Calculated properties

At the r²SCAN level, Ba2RhPdSn4 in Amm2 shows a density of states at the Fermi level with spin-orbit coupling of 0.42 per eV per atom.
At the r²SCAN level, SnGaAu4Mg2 in R-3m, rhombohedral shows a density of states at the Fermi level with spin-orbit coupling of 0.27 per eV per atom.
At the r²SCAN level, Al3PtV12 in Pmmm, orthorhombic shows a density of states at the Fermi level with spin-orbit coupling of 1.10 per eV per atom and a cohesive energy with SOC of 4.74 eV per atom.
At the r²SCAN level, Ta2Nb5Au in I4/mmm shows a density of states at the Fermi level with spin-orbit coupling of 0.86 per eV per atom.
At the r²SCAN level, Cu2SbF8 in C2/m, monoclinic shows a density of states at the Fermi level with spin-orbit coupling of 0.16 per eV per atom.
At the r²SCAN+U+rVV10 level, FrFe2Br8 in C2/m shows a density of states at the Fermi level with spin-orbit coupling of 0.15 per eV per atom.
At the r²SCAN level, BiSn3Pd12 in P4/mmm, tetragonal shows a density of states at the Fermi level with spin-orbit coupling of 0.25 per eV per atom.
According to r²SCAN, Au3MgY2 in P-3m1, trigonal has a density of states at the Fermi level with spin-orbit coupling of 0.44 per eV per atom.
At the r²SCAN level, W3V4Ta in Pmmm, orthorhombic shows a density of states at the Fermi level with spin-orbit coupling of 1.03 per eV per atom and a cohesive energy with SOC of 6.15 eV per atom.
According to r²SCAN+rVV10, SrBi3 in C2/m has a density of states at the Fermi level with spin-orbit coupling of 0.24 per eV per atom.
At the r²SCAN+rVV10 level, Bi2Hg in I4/mmm, tetragonal shows a density of states at the Fermi level with spin-orbit coupling of 0.45 per eV per atom.
According to r²SCAN, Zn8Au5Ag in I-4, tetragonal has a density of states at the Fermi level with spin-orbit coupling of 0.27 per eV per atom.